formula & space group & method & result \\
\hline
K2LiFeCl6 & I4/mcm & r2SCAN+U+rVV10 & largest site-resolved magnetic moment 3.97 μ_B; saturation magnetisation μ_0M_s 0.00 T; FM stabilisation energy against the most favourable competing order -121 meV per magnetic atom \\
LiH₂Cl₃ & C2/c, monoclinic & r²SCAN & ΔEf -1.0 eV/atom \\
Cd₂SbI & P4₁2₁2, tetragonal & r2SCAN+rVV10 & magnetization M 0.0 μ_B/atom \\
Al₃AsSb₂ & P3m1, trigonal & LAK & bulk modulus K 57 GPa \\